Within r2SCAN shifted to the HSE06 gap, YAcWO6 in P312 is found to have a lowest photon energy with direct absorption coefficient α_dir ≥ 1 μm⁻¹ of 4.96 eV, a theoretical onset–gap separation (E_onset − E_gap) of 0.27 eV, a lowest photon energy with direct absorption coefficient α_dir ≥ 10 μm⁻¹ of 5.20 eV, a linear absorption coefficient (direct transitions, 589 nm) of 0.00 per μm and an ideal solar conversion efficiency of a 0.5 micron thick PV cell without phonon-assisted absorption of 0.0 %.